Calculated properties

With DFT (r2SCAN), we obtain for HgMo6Se8 (R-3) a unit cell volume (hexagonal axes) of 968.9 Å³ and a number of atoms in the cell of 45.

Calculations on gallium niobate (GaNbO4) (P1, #1) with DFT (r2SCAN) yield a unit cell volume (Z = 4) of 304.4 Å³.

With DFT (r2SCAN), we obtain for Eu2ZnSb2 (Pmmn, #59) a unit cell volume (10 atoms) of 299.4 Å³.

Calculations on wurtz-stannite Cu2CdSiSe4 with MACE-MPA-0+D3(BJ) (machine-learned potential) yield a unit cell volume of 355.6 Å³ and a number of formula units Z of 2.

Calculations on Ta3O4N (P-3c1) with DFT (r2SCAN) yield a unit cell volume (Z = 6) of 569.3 Å³.

Calculations on Ba2RhAgN (P4/mmm, #123) with optB88-vdW yield a unit cell volume (5 atoms) of 130.7 Å³.

Calculations on SnGeSb8Se14 (P2/m) with DFT-LDA yield a unit-cell volume of 601.8 Å³, a number of atoms in the cell of 24 and a volume per atom of 25.08 Å³.

Calculations on Bi2ZnFeTe5 (P-1) with r2SCAN+rVV10 yield a cell volume (72 atoms) of 2278 Å³.

With DFT (r2SCAN), we obtain for Y8As3NSe4 (R-3m) a unit cell volume (hexagonal axes) of 1108 Å³ and a number of atoms in the cell of 48.

Calculations on KCr2F6 (Cmcm, #63) with DFT (r2SCAN) yield a unit-cell volume of 488.5 Å³ and a number of formula units Z of 4.

Calculations on Tl2PBr (P4/mmm) with DFT (PBE) yield a unit cell volume of 111.4 Å³, a number of atoms in the cell of 4 and a volume per atom of 27.85 Å³.

Calculations on AuGa2 (Fm-3m, #225) with MACE-MPA-0 (machine-learned potential) yield a cell volume (Z = 4) of 238.9 Å³.